DFT results

Q: What does HSE06 + SOC give for holes in strontium magnesium fluoride SrMgF4 (Cmcm) (remark: The holes are so heavy that they may hop rather than move in bands, which the calculation assumes)?
A: The max. power factor/τ (T = 300 K) is 15 ×10¹⁰ W/(m K² s), the max. power factor/τ (T = 600 K) is 22 ×10¹⁰ W/(m K² s) and the max. power factor/τ (T = 900 K) is 24 ×10¹⁰ W/(m K² s).

Task: estimate the r²SCAN + SOC result for holes in SrLaAgTe2S (Cmcm).
Answer: max. power factor/τ (T = 300 K) 6.2 ×10¹⁰ W/(m K² s), max. power factor/τ (T = 600 K) 16 ×10¹⁰ W/(m K² s) and max. power factor/τ (T = 900 K) 28 ×10¹⁰ W/(m K² s)

Task: estimate the r²SCAN + SOC result for holes in lutetium gold germanide LuAuGe (P63mc) (remark: The undoped crystal's own electrons and holes change the coefficient by 10 μV/K or more up to 10²⁰ per cm³ at 300 K, up to 10²⁰ at 600 K and up to 10²⁰ at 900 K, and the second set's often at heavier doping and lower temperature too. Those values, of which some even have their sign reversed, hang on the overlap, and on giving electrons and holes the same relaxation time. r2SCAN can close a real gap).
Answer: max. power factor/τ (T = 300 K) 1.8 ×10¹⁰ W/(m K² s), max. power factor/τ (T = 600 K) 7.2 ×10¹⁰ W/(m K² s) and max. power factor/τ (T = 900 K) 15 ×10¹⁰ W/(m K² s)

Task: estimate the HSE06 + SOC result for holes in Mg2NF (I41/amd).
Answer: max. power factor/τ (T = 300 K) 24 ×10¹⁰ W/(m K² s), max. power factor/τ (T = 600 K) 45 ×10¹⁰ W/(m K² s) and max. power factor/τ (T = 900 K) 56 ×10¹⁰ W/(m K² s)

Task: estimate the r²SCAN + SOC result for electrons in the conduction band of Pb2(C2O4)Cl2 (C2/m).
Answer: max. power factor/τ (T = 300 K) 13 ×10¹⁰ W/(m K² s), max. power factor/τ (T = 600 K) 21 ×10¹⁰ W/(m K² s) and max. power factor/τ (T = 900 K) 22 ×10¹⁰ W/(m K² s)

Task: estimate the HSE06 + SOC result for holes in strontium tin telluride SrSnTe2 (P4/mmm).
Answer: maximum S²σ/τ at 300 K for abs(S) ≥ 100 μV/K 2.5 ×10¹⁰ W/(m K² s), maximum S²σ/τ at 600 K for abs(S) ≥ 100 μV/K 44 ×10¹⁰ W/(m K² s) and maximum S²σ/τ at 900 K for abs(S) ≥ 100 μV/K 86 ×10¹⁰ W/(m K² s)

Task: estimate the r²SCAN + SOC result for electrons in the conduction band of barium tungsten oxide Ba3W2O9 (R-3m).
Answer: max. power factor/τ (T = 300 K) 4.7 ×10¹⁰ W/(m K² s), max. power factor/τ (T = 600 K) 12 ×10¹⁰ W/(m K² s) and max. power factor/τ (T = 900 K) 22 ×10¹⁰ W/(m K² s)

Q: What does HSE06 + SOC give for holes in Li2PO2N (Cmc21) (remark: The holes are so heavy that they may hop rather than move in bands, which the calculation assumes)?
A: The max. power factor/τ (T = 300 K) is 14 ×10¹⁰ W/(m K² s), the max. power factor/τ (T = 600 K) is 18 ×10¹⁰ W/(m K² s) and the max. power factor/τ (T = 900 K) is 19 ×10¹⁰ W/(m K² s).

Task: estimate the r²SCAN + SOC result for holes in K2TiF6 (P63mc) (remark: The holes are so heavy that they may hop rather than move in bands, which the calculation assumes).
Answer: max. power factor/τ (T = 300 K) 11 ×10¹⁰ W/(m K² s), max. power factor/τ (T = 600 K) 11 ×10¹⁰ W/(m K² s) and max. power factor/τ (T = 900 K) 11 ×10¹⁰ W/(m K² s)

Task: estimate the HSE06 + SOC result for holes in Li3Zn2SbO6 (C2/m).
Answer: max. power factor/τ (T = 300 K) 25 ×10¹⁰ W/(m K² s), max. power factor/τ (T = 600 K) 46 ×10¹⁰ W/(m K² s) and max. power factor/τ (T = 900 K) 54 ×10¹⁰ W/(m K² s)

Task: estimate the HSE06 + SOC result for holes in Ba3SrMg4F16 (Cm) (remark: The holes are so heavy that they may hop rather than move in bands, which the calculation assumes).
Answer: max. power factor/τ (T = 300 K) 3.9 ×10¹⁰ W/(m K² s), max. power factor/τ (T = 600 K) 5.0 ×10¹⁰ W/(m K² s) and max. power factor/τ (T = 900 K) 5.5 ×10¹⁰ W/(m K² s)

Q: What does r²SCAN + SOC give for electrons in Zr4O5N2 (I4cm)?
A: The max. power factor/τ (T = 300 K) is 3.8 ×10¹⁰ W/(m K² s), the max. power factor/τ (T = 600 K) is 10 ×10¹⁰ W/(m K² s) and the max. power factor/τ (T = 900 K) is 16 ×10¹⁰ W/(m K² s).

Q: What does r²SCAN + SOC give for holes in cubic double perovskite Sr2MgWO6?
A: The max. power factor/τ (T = 300 K) is 32 ×10¹⁰ W/(m K² s), the max. power factor/τ (T = 600 K) is 64 ×10¹⁰ W/(m K² s) and the max. power factor/τ (T = 900 K) is 81 ×10¹⁰ W/(m K² s).

Task: estimate the r²SCAN + SOC result for electrons in the conduction band of Sr3MgSb2O9 (P-3m1).
Answer: max. power factor/τ (T = 300 K) 2.3 ×10¹⁰ W/(m K² s), max. power factor/τ (T = 600 K) 6.3 ×10¹⁰ W/(m K² s) and max. power factor/τ (T = 900 K) 11 ×10¹⁰ W/(m K² s)

Task: estimate the r²SCAN + SOC result for electrons in the conduction band of GeSbTe3 (R-3) (remark: The undoped crystal's own electrons and holes change the coefficient by 10 μV/K or more up to 10¹⁸ per cm³ at 600 K and up to 10¹⁹ at 900 K, and the second set's often at heavier doping and lower temperature too. Those values hang on the gap, and on giving electrons and holes the same relaxation time. r2SCAN usually makes a gap too narrow. HSE06 gives these bands a gap of 0.34 eV).
Answer: maximum S²σ/τ at 300 K for abs(S) ≥ 100 μV/K 1.3 ×10¹⁰ W/(m K² s)

Q: What does r²SCAN + SOC give for electrons in the conduction band of elpasolite (K2NaAlF6)?
A: The max. power factor/τ (T = 300 K) is 3.1 ×10¹⁰ W/(m K² s), the max. power factor/τ (T = 600 K) is 8.6 ×10¹⁰ W/(m K² s) and the max. power factor/τ (T = 900 K) is 16 ×10¹⁰ W/(m K² s).

Q: What does r²SCAN + SOC give for holes in silver zinc vanadium oxide AgZnVO4 (I-4) (remark: The holes are so heavy that they may hop rather than move in bands, which the calculation assumes)?
A: The max. power factor/τ (T = 300 K) is 21 ×10¹⁰ W/(m K² s), the max. power factor/τ (T = 600 K) is 26 ×10¹⁰ W/(m K² s) and the max. power factor/τ (T = 900 K) is 27 ×10¹⁰ W/(m K² s).

Task: estimate the HSE06 + SOC result for holes in GaAl3Sb4 (P-43m).
Answer: max. power factor/τ (T = 300 K) 5.1 ×10¹⁰ W/(m K² s), max. power factor/τ (T = 600 K) 16 ×10¹⁰ W/(m K² s) and max. power factor/τ (T = 900 K) 33 ×10¹⁰ W/(m K² s)

Task: estimate the r²SCAN + SOC result for electrons in the conduction band of Ba4BiAsO (I4mm) (remark: The undoped crystal's own electrons and holes change the coefficient by 10 μV/K or more up to 10¹⁸ per cm³ at 600 K and up to 10¹⁹ at 900 K, and the second set's often at heavier doping and lower temperature too. Those values hang on the gap, and on giving electrons and holes the same relaxation time. r2SCAN usually makes a gap too narrow. HSE06 gives these bands a gap of 0.70 eV).
Answer: max. power factor/τ (T = 300 K) 4.2 ×10¹⁰ W/(m K² s), max. power factor/τ (T = 600 K) 13 ×10¹⁰ W/(m K² s) and max. power factor/τ (T = 900 K) 22 ×10¹⁰ W/(m K² s)

Q: What does r²SCAN + SOC give for holes in barium calcium gallium arsenide Ba2CaGa2As4 (C2/m) (remark: The undoped crystal's own electrons and holes change the coefficient by 10 μV/K or more up to 10¹⁸ per cm³ at 300 K, up to 10²⁰ at 600 K and up to 10²⁰ at 900 K, and the second set's often at heavier doping and lower temperature too. Those values, of which some even have their sign reversed, hang on the gap, and on giving electrons and holes the same relaxation time. r2SCAN usually makes a gap too narrow. HSE06 gives these bands a gap of 0.52 eV)?
A: The max. power factor/τ (T = 300 K) is 18 ×10¹⁰ W/(m K² s), the max. power factor/τ (T = 600 K) is 36 ×10¹⁰ W/(m K² s) and the max. power factor/τ (T = 900 K) is 45 ×10¹⁰ W/(m K² s).

Task: estimate the HSE06 + SOC result for electrons in the conduction band of LiLa2HO3 (Immm).
Answer: max. power factor/τ (T = 300 K) 7.2 ×10¹⁰ W/(m K² s), max. power factor/τ (T = 600 K) 17 ×10¹⁰ W/(m K² s) and max. power factor/τ (T = 900 K) 26 ×10¹⁰ W/(m K² s)

Q: What does HSE06 + SOC give for electrons in Y4Al4O11 (P1)?
A: The max. power factor/τ (T = 300 K) is 7.3 ×10¹⁰ W/(m K² s), the max. power factor/τ (T = 600 K) is 17 ×10¹⁰ W/(m K² s) and the max. power factor/τ (T = 900 K) is 20 ×10¹⁰ W/(m K² s).

Task: estimate the r²SCAN + SOC result for electrons in the conduction band of orthorhombic AgTaO3.
Answer: max. power factor/τ (T = 300 K) 25 ×10¹⁰ W/(m K² s), max. power factor/τ (T = 600 K) 63 ×10¹⁰ W/(m K² s) and max. power factor/τ (T = 900 K) 97 ×10¹⁰ W/(m K² s)

Q: What does r²SCAN + SOC give for holes in Ba4Au2AsP (P2/m) (remark: The undoped crystal's own electrons and holes change the coefficient by 10 μV/K or more up to 10¹⁹ per cm³ at 600 K and up to 10²⁰ at 900 K, and the second set's often at heavier doping and lower temperature too. Those values, of which some even have their sign reversed, hang on the gap, and on giving electrons and holes the same relaxation time. r2SCAN usually makes a gap too narrow. HSE06 gives these bands a gap of 0.93 eV)?
A: The max. power factor/τ (T = 300 K) is 9.8 ×10¹⁰ W/(m K² s), the max. power factor/τ (T = 600 K) is 16 ×10¹⁰ W/(m K² s) and the max. power factor/τ (T = 900 K) is 20 ×10¹⁰ W/(m K² s).